{"compound": "CaAg₂Se₄", "space_group": "I4₁/a, no. 88", "method": "DFT (PBEsol)", "cell volume [Å³]": 672.2, "number of atoms in the cell": 28}
{"compound": "Nb2V3Ru", "space_group": "Cmmm", "method": "PET-OMAD-S (machine-learned potential)", "unit-cell volume [Å³]": 173.2, "number of atoms in the cell": 12}
{"compound": "thallium nickelate (TlNiO₃)", "space_group": "Pnma, no. 62", "method": "DFT (r2SCAN)", "unit cell volume [Å³]": 212.2, "number of atoms in the cell": 20}
{"compound": "GaAlSe₃", "space_group": "Cmc2₁, no. 36", "method": "BEEF-vdW", "remark": "doubtful: it relaxed to a cell whose proportions differ from the given one's by over 8%", "unit cell volume (Z = 4) [Å³]": 523.4}
{"compound": "Sn₃Se₄TeS", "space_group": "Cm, no. 8", "method": "rVV10", "conventional cell volume (Z = 2) [Å³]": 496.4}
{"compound": "BaScIr₆Si₄", "space_group": "P6/mmm, no. 191", "method": "DFT (PBEsol)", "volume of the unit cell (12 atoms) [Å³]": 197.2, "volume per atom [Å³]": 16.43}
{"compound": "La₃O₈", "space_group": "P3̄1m, no. 162", "method": "DFT (PBEsol)", "cell volume V [Å³]": 183.3, "number of formula units Z": 1}
{"compound": "Ta₉MnFe₁₀Sb₁₀", "space_group": "Pmm2, no. 25", "method": "DFT (r2SCAN)", "unit-cell volume (30 atoms) [Å³]": 519.0, "volume per atom [Å³]": 17.30}